Calculated properties

trigonal BO6TaTe (P31c, no. 159) by r2SCAN+rVV10 => conventional cell volume (18 atoms) 227.3 Å³
hexagonal Se8Ta3Ti3 (P-6, no. 174) by r2SCAN+rVV10 => conventional cell volume 296.7 Å³, number of atoms in the cell 14, volume per atom 21.19 Å³
orthorhombic Ca3N3V (Cmcm, no. 63) by r2SCAN meta-GGA => unit cell volume 443.1 Å³, number of formula units Z 4
rhombohedral Al2Ga2P3Sb (R3m, no. 160) by DFT (PBEsol) => unit cell volume (hexagonal axes) 534.3 Å³, number of atoms in the cell 24
orthorhombic Cu2GeHgS4 (Fmm2, no. 42) by r2SCAN meta-GGA => conventional cell volume (32 atoms) 636.9 Å³
monoclinic Ag2Ga2SeTe3 (C2, no. 5) by HSE06+D3 => conventional cell volume 445.4 Å³, number of formula units Z 2
Mg2Ga2Se5 (P-3m1) by HSE06+D3 => volume of the unit cell (Z = 1) 200.6 Å³, volume per atom 22.29 Å³
tetragonal LaOPZn (P4/nmm, no. 129) by r2SCAN meta-GGA => volume of the unit cell 145.1 Å³, number of formula units Z 2
orthorhombic AgAl2Cu3 (Cmmm, no. 65) by r2SCAN meta-GGA => cell volume 161.0 Å³, number of formula units Z 2
monoclinic As2Cs2OTi2 (C2/m, no. 12) by r2SCAN meta-GGA => unit-cell volume (Z = 2) 388.4 Å³
monoclinic C2N2Se2Zn (P21/c, no. 14) by HSE06+D3(BJ) => volume of the conventional unit cell 263.4 Å³, number of atoms in the cell 14, volume per atom 18.81 Å³
tetragonal AgGaTe3Zn (I-42d, no. 122) by r2SCAN meta-GGA => cell volume V 1438 Å³, number of atoms in the cell 48
galena (PbS) (Fm-3m) by r2SCAN-L => volume of the conventional unit cell (8 atoms) 214.6 Å³, volume per atom 26.83 Å³
GaP (I4mm) by DFT-LDA => volume of the conventional unit cell 70.18 Å³, number of atoms in the cell 4
rhombohedral Al3As4In2N (R3m, no. 160) by PET-OMAD-S (machine-learned potential) => unit-cell volume (hexagonal axes, Z = 3) 665.2 Å³
VFeIrNi (P-1) by DFT (PBEsol) (remark: doubtful) => unit-cell volume (4 atoms) 47.72 Å³, volume per atom 11.93 Å³
orthorhombic Sc3Sn2Zr3 (Fmmm, no. 69) by DFT (PBEsol) => cell volume 688.7 Å³, number of formula units Z 4
Cs2Rh2NiS4 (Cmme) by PET-OMat-S (machine-learned potential) => unit cell volume (36 atoms) 940.1 Å³, volume per atom 26.12 Å³
orthorhombic Ca2Pd2Si (Immm, no. 71) by PET-OMAD-S (machine-learned potential) => cell volume V 202.6 Å³, number of atoms in the cell 10
rhombohedral AsInSeZn (R3m, no. 160) by r2SCAN+rVV10 => conventional cell volume (hexagonal axes, 12 atoms) 305.8 Å³
α-chromium metal by HSE06+D3 => volume of the unit cell 26.86 Å³, number of atoms in the cell 2
monoclinic lanthanum sesquiselenide (P21/m, no. 11) by DFT (PBEsol) => unit-cell volume 292.9 Å³, number of formula units Z 2
ScTiAg4 (P4/mmm) by r2SCAN meta-GGA => cell volume V (Z = 1) 106.4 Å³
γ-manganese dioxide (C2/m, no. 12) by HISS (remark: not the ground state) => unit-cell volume 170.2 Å³, number of atoms in the cell 18
SnGe3 (P-4m2) by r2SCAN meta-GGA => unit-cell volume 103.1 Å³, number of formula units Z 1
RuPSe (P21/c) by BLYP => unit-cell volume (12 atoms) 216.9 Å³
orthorhombic potassium trichloride (Pnma, no. 62) by r2SCAN+rVV10 => unit cell volume 422.6 Å³, number of formula units Z 4, volume per atom 26.41 Å³
orthorhombic Fe3MnNiPt3 (Pmm2, no. 25) by SevenNet-0 (machine-learned potential) => volume of the unit cell (Z = 1) 107.5 Å³
triclinic AsAu2S4Sb (P1, no. 1) by r2SCAN meta-GGA => unit cell volume 211.1 Å³, number of atoms in the cell 8
hexagonal CoSnZn2 (P63/mmc, no. 194) by r2SCAN meta-GGA => volume of the conventional unit cell 124.8 Å³, number of atoms in the cell 8
hexagonal BiIn2LaO6 (P-6m2, no. 187) by SevenNet-l3i5 (machine-learned potential) => volume of the conventional unit cell (20 atoms) 317.6 Å³, volume per atom 15.88 Å³
rhombohedral copper chromium diselenide (R3m, no. 160) by HSE12 => cell volume (hexagonal axes, Z = 3) 231.7 Å³